According to DFT-r2SCAN, Cu3PSSe3 in Cm has a constant-volume heat capacity (Cv, 50 K) of 63.2 J/(mol K), a constant-volume heat capacity (Cv, 100 K) of 123.2 J/(mol K), a constant-volume heat capacity (Cv, 200 K) of 170.4 J/(mol K), a constant-volume heat capacity (Cv, 298 K) of 184.8 J/(mol K), a constant-volume heat capacity (Cv, 600 K) of 196.0 J/(mol K) and a constant-volume heat capacity (Cv, 1000 K) of 198.4 J/(mol K). At the DFT-r2SCAN level, amorphous Fe20Mo26Si17W37 (remark: a learned potential made the glass; some cells are partly ordered) shows a phonon entropy S_ph (T = 300 K) of 3.88 k_B per atom and a zero-point vibrational energy (ZPVE) of 34.8 meV/atom. According to DFT-r2SCAN, GeLiNi3 in Cmcm has a ΔE_hull of 35 meV/atom, an atomisation energy per atom of 4.11 eV atom⁻¹, a Fermi-level density of states of 0.45 per eV per atom, a bare Sommerfeld coefficient of 5.35 mJ/(mol K²) and a ρ of 7.79 g cm⁻³. At the r2SCAN+rVV10 level, As4La8SSe3 in R-3m shows a ΔE_hull of 4 meV/atom, an atomisation energy per atom of 5.70 eV atom⁻¹, a Fermi-level density of states of 0.40 per eV per atom, a bare Sommerfeld coefficient of 15.2 mJ/(mol K²) and a ρ of 6.13 g cm⁻³. According to DFT-r2SCAN, Ca2RhZn in P21/m has a ΔE_hull of 0.0 meV/atom, an atomisation energy per atom of 3.19 eV atom⁻¹, a Fermi-level density of states of 0.36 per eV per atom, a bare Sommerfeld coefficient of 3.40 mJ/(mol K²) and a ρ of 4.31 g cm⁻³. According to DFT-r2SCAN, BCCoPu in P4/nmm has a ΔE_hull of 16 meV/atom, an atomisation energy per atom of 5.79 eV atom⁻¹, a Fermi-level density of states of 0.70 per eV per atom, a bare Sommerfeld coefficient of 6.56 mJ/(mol K²), a ρ of 11.42 g cm⁻³ and a ΔE_f with SOC of -0.385 eV atom⁻¹. At the PBEsol+DMFT level, Ni2Pd3Ru in P2/m shows a Sommerfeld coefficient γ of 37.104 mJ/(mol K²). According to DFT-r2SCAN, TbBe13 in Fm-3c has a ΔE_hull of 0.0 meV/atom, a Fermi-level density of states of 0.18 per eV per atom, a bare Sommerfeld coefficient of 5.7 mJ/(mol K²) and a ρ of 3.46 g cm⁻³. In experiments on it, the density is 3.404 g/cm³ (X-ray density). At the DFT-r2SCAN level, BCCo2Sc in Cmcm shows a ΔE_hull of 69 meV/atom, an atomisation energy per atom of 5.81 eV atom⁻¹, a Fermi-level density of states of 0.54 per eV per atom, a bare Sommerfeld coefficient of 6.40 mJ/(mol K²) and a ρ of 6.00 g cm⁻³. According to DFT-r2SCAN, CaMgSi in P4/nmm has a lowest zone-centre optic mode frequency (negative when imaginary) of 142.3 cm-1, an average linear CTE at 300 K of 14.61 ×10⁻⁶ K⁻¹, a basal-plane linear expansion coefficient α_⊥ at 300 K of 15.94 ×10⁻⁶ K⁻¹, a linear thermal expansivity along c at 300 K of 11.95 ×10⁻⁶ K⁻¹, a mean Gruneisen parameter ⟨γ⟩ (300 K) of 1.401 and an isobaric heat capacity C_p at T = 300 K of 69.99 J/(mol K). According to r2SCAN+rVV10, AsHgInSe in R3m has a ΔE_hull of 24 meV/atom, an atomisation energy per atom of 2.61 eV atom⁻¹, a Fermi-level density of states of 0.002 per eV per atom, a bare Sommerfeld coefficient of 0.020 mJ/(mol K²), a ρ of 6.83 g cm⁻³ and a ΔE_f with SOC of -0.327 eV atom⁻¹. At the DFT-r2SCAN level, the Au4Al-based alloy with site fractions of 2/16 Pd on the Au sublattice and 1/4 Ga on the Al sublattice shows a ΔV/V on formation from the elements of -2.38 %, an enthalpy of formation from the elements of -0.250 eV/atom and a signed distance to the convex hull of competing phases (negative if stable) of 0.016 eV/atom. At the DFT-r2SCAN level, Ag2BaLa2Sn2 in R-3m shows a ΔE_hull of 105 meV/atom, an atomisation energy per atom of 3.75 eV atom⁻¹, a Fermi-level density of states of 0.10 per eV per atom, a bare Sommerfeld coefficient of 1.54 mJ/(mol K²), a ρ of 6.85 g cm⁻³ and a ΔE_f with SOC of -0.583 eV atom⁻¹. According to DFT-r2SCAN, Cu2InSr2 in C2/c has a ΔE_hull of 54 meV/atom, an atomisation energy per atom of 2.97 eV atom⁻¹, a Fermi-level density of states of 0.67 per eV per atom, a bare Sommerfeld coefficient of 7.85 mJ/(mol K²) and a ρ of 5.45 g cm⁻³. At the PBEsol+DMFT level, Fe9LuY2 in R-3m shows a Sommerfeld coefficient γ of 223.1 mJ/(mol K²). According to r2SCAN+rVV10, Gd2PIBr in P3m1 has a ΔE_hull of 4 meV/atom, an atomisation energy per atom of 4.87 eV atom⁻¹, a Fermi-level density of states of 0.28 per eV per atom, a bare Sommerfeld coefficient of 3.25 mJ/(mol K²), a ρ of 6.23 g cm⁻³ and a ΔE_f with SOC of -1.851 eV atom⁻¹. According to r2SCAN+rVV10, As2AuBa2Rh in P-6m2 has a ΔE_hull of 93 meV/atom, an atomisation energy per atom of 4.33 eV atom⁻¹, a Fermi-level density of states of 0.44 per eV per atom, a bare Sommerfeld coefficient of 6.24 mJ/(mol K²), a ρ of 7.69 g cm⁻³ and a ΔE_f with SOC of -0.963 eV atom⁻¹. According to DFT-r2SCAN, GaNbRh in P-62m has a ΔE_hull of 26 meV/atom, an atomisation energy per atom of 5.51 eV atom⁻¹, a Fermi-level density of states of 0.51 per eV per atom, a bare Sommerfeld coefficient of 3.63 mJ/(mol K²) and a ρ of 9.63 g cm⁻³. According to PBEsol+DMFT, Mo2S2SeTe in P3m1 has a Sommerfeld coefficient γ of 5.634 mJ/(mol K²). At the DFT-r2SCAN level, O6SbSr2Y in R-3 shows a constant-volume heat capacity (Cv, 50 K) of 44 J/(mol K), a constant-volume heat capacity (Cv, 100 K) of 101 J/(mol K), a constant-volume heat capacity (Cv, 200 K) of 168 J/(mol K), a constant-volume heat capacity (Cv, 298 K) of 201 J/(mol K), a constant-volume heat capacity (Cv, 600 K) of 235 J/(mol K) and a constant-volume heat capacity (Cv, 1000 K) of 244 J/(mol K). At the DFT-r2SCAN level, Th2C2S in C2/c shows a ΔE_hull of 0.0 meV/atom, an atomisation energy per atom of 7.19 eV atom⁻¹, a Fermi-level density of states of 0.35 per eV per atom, a bare Sommerfeld coefficient of 4.20 mJ/(mol K²), a ρ of 9.04 g cm⁻³ and a ΔE_f with SOC of -1.170 eV atom⁻¹. According to DFT-r2SCAN, LaPdAsO in P4/nmm has a ΔE_hull of 0.0 meV/atom, an atomisation energy per atom of 5.50 eV atom⁻¹, a Fermi-level density of states of 0.37 per eV per atom, a bare Sommerfeld coefficient of 3.44 mJ/(mol K²) and a ρ of 7.45 g cm⁻³. At the DFT-r2SCAN level, TaTi2Zn in P4/mmm shows a ΔE_hull of 58 meV/atom, an atomisation energy per atom of 4.78 eV atom⁻¹, a Fermi-level density of states of 1.06 per eV per atom, a bare Sommerfeld coefficient of 10.04 mJ/(mol K²), a ρ of 8.53 g cm⁻³ and a ΔE_f with SOC of -0.082 eV atom⁻¹. According to DFT-r2SCAN, Ni3S3SeV in R3m has a ΔE_hull of 12 meV/atom, an atomisation energy per atom of 4.42 eV atom⁻¹, a Fermi-level density of states of 0.32 per eV per atom, a bare Sommerfeld coefficient of 6.00 mJ/(mol K²) and a ρ of 4.52 g cm⁻³.